DFT results

At the r²SCAN level, HfMnP (Pnma) shows a magnetic moment of 2.1 μB per formula unit.